Europium-151 Mössbauer spectra of AsCEu2O7 (P-1) was studied in r²SCAN, where its mean isomer shift δ with respect to EuF3 equals -6.6 mm/s.